DFT results

[GGA-PBEsol] Mg6ZnGa2 [No. 189]: unit-cell volume (Z = 1) = 174.3 Å³